With HSE06 hybrid DFT, we obtain for In<sub>4</sub>GeS<sub>4</sub> [Pa-3, cubic] a conventional cell volume (Z = 8) of 1881 Å³ and a volume per atom of 26.13 Å³.
Calculations on Sr<sub>5</sub>MgO<sub>6</sub> [C2/m, monoclinic] with r2SCAN meta-GGA yield a conventional cell volume (Z = 2) of 381.5 Å³ and a volume per atom of 15.90 Å³.
Calculations on IrPtCu<sub>6</sub> [P-6m2, hexagonal] with DFT (PBEsol) yield a conventional cell volume of 98.01 Å³ and a number of formula units Z of 1.
Calculations on TaSnTe<sub>4</sub> [P2/m, monoclinic] with rVV10 yield a conventional cell volume of 191.5 Å³ and a number of formula units Z of 1.
Calculations on Fe2SnSi [P-6m2] with DFT (PBEsol) yield a conventional cell volume (12 atoms) of 180.1 Å³.
Calculations on Fr<sub>2</sub>LiPuI<sub>6</sub> [Fm-3m, cubic] with r2SCAN+rVV10 yield a conventional cell volume of 1730 Å³ and a number of formula units Z of 4.
With HSEsol, we obtain for Cr<sub>2</sub>Ti<sub>2</sub>O<sub>7</sub> [P-1, triclinic] a conventional cell volume (22 atoms) of 218.0 Å³.
With DFT (PBEsol), we obtain for NaTbO2 [I41/amd] a conventional cell volume of 218.2 Å³ and a number of atoms in the cell of 16.
With DFT (PBEsol), we obtain for In6As2PSb3 [C2/m] a conventional cell volume (Z = 2) of 589.9 Å³ and a volume per atom of 24.58 Å³.
With r2SCAN+rVV10, we obtain for ThP<sub>2</sub> [P2<sub>1</sub>/m, monoclinic] a conventional cell volume (6 atoms) of 132.7 Å³.
With r2SCAN+rVV10, we obtain for Tl<sub>8</sub>PbInTe<sub>6</sub> [I4/m, tetragonal] a conventional cell volume (32 atoms) of 1016 Å³.
With DFT (PBE), we obtain for Mg2La [Cmcm] a conventional cell volume (Z = 4) of 341.2 Å³.
With r2SCAN+rVV10, we obtain for Cu2CdGeTe2S2 [C2] a conventional cell volume of 376.8 Å³ and a number of formula units Z of 2.
With DFT (PBEsol), we obtain for Cu2Ge2PBi3 [C2] a conventional cell volume of 410.0 Å³ and a number of formula units Z of 2.
With DFT-LDA, we obtain for La<sub>2</sub>ScHf [Pmm2, orthorhombic] a conventional cell volume of 105.3 Å³ and a number of atoms in the cell of 4.
Calculations on Ba<sub>3</sub>Rh<sub>2</sub>In<sub>3</sub> [Cmcm, orthorhombic] with r2SCAN meta-GGA yield a conventional cell volume (32 atoms) of 971.2 Å³.
Calculations on Ta<sub>3</sub>Mo<sub>4</sub> [R-3m, rhombohedral] with PET-OMat-S (machine-learned potential) yield a conventional cell volume (hexagonal axes) of 350.9 Å³ and a number of atoms in the cell of 21.
With DFT (PBEsol), we obtain for V<sub>2</sub>CN [P4/mmm, tetragonal] a conventional cell volume (Z = 1) of 34.29 Å³.
With r2SCAN+rVV10, we obtain for Ca<sub>4</sub>MgO<sub>5</sub> [I4, tetragonal] a conventional cell volume (20 atoms) of 256.8 Å³.
With PET-MAD-S 1.6 (machine-learned potential), we obtain for KGaPo<sub>2</sub> [I4/mcm, tetragonal] a conventional cell volume of 550.7 Å³ and a number of formula units Z of 4.
With HSE06 hybrid DFT, we obtain for CsAuCaTe2 [Cmme] a conventional cell volume of 827.4 Å³ and a number of formula units Z of 4.
Calculations on SrIr [R-3m, rhombohedral] with r2SCAN+rVV10 yield a conventional cell volume (hexagonal axes, Z = 6) of 394.4 Å³.
With DFT (PBEsol), we obtain for Li<sub>2</sub>HOCl [Pnma, orthorhombic] a conventional cell volume (Z = 4) of 289.4 Å³.
With DFT (PBE), we obtain for Li<sub>2</sub>TaNbO<sub>6</sub> [R3, rhombohedral] a conventional cell volume (hexagonal axes) of 325.1 Å³ and a number of formula units Z of 3.
With PET-OMAD-S (machine-learned potential), we obtain for CuIn [Pm-3m, cubic] a conventional cell volume of 33.30 Å³ and a number of formula units Z of 1.
Calculations on Sc<sub>3</sub>RhGaAl<sub>2</sub>Ge<sub>2</sub> [Amm2, orthorhombic] with SevenNet-0 (machine-learned potential) yield a conventional cell volume of 314.2 Å³ and a number of atoms in the cell of 18.
Calculations on MgSiAs<sub>2</sub> [Pna2<sub>1</sub>, orthorhombic] with DFT (PBEsol) yield a conventional cell volume of 375.8 Å³, a number of atoms in the cell of 16 and a volume per atom of 23.49 Å³.
With revPBE+D3(BJ), we obtain for Cd<sub>5</sub>HgS<sub>3</sub>Te<sub>3</sub> [Pm, monoclinic] a conventional cell volume (Z = 1) of 352.1 Å³ and a volume per atom of 29.34 Å³.
Calculations on Au<sub>2</sub>Ag<sub>2</sub>SnSb [I4mm, tetragonal] with SevenNet-l3i5 (machine-learned potential) yield a conventional cell volume (12 atoms) of 255.3 Å³.
With DFT (PBEsol), we obtain for Cd<sub>2</sub>STe [P3m1, trigonal] a conventional cell volume (4 atoms) of 117.2 Å³ and a volume per atom of 29.31 Å³.
Calculations on AgBTeSe [I2<sub>1</sub>2<sub>1</sub>2<sub>1</sub>, orthorhombic] with DFT (PBEsol) yield a conventional cell volume (16 atoms) of 333.6 Å³.
Calculations on Bi<sub>2</sub>O<sub>2</sub>(SeO<sub>4</sub>) [Ccce, orthorhombic] with r2SCAN meta-GGA yield a conventional cell volume (Z = 4) of 500.8 Å³ and a volume per atom of 13.91 Å³.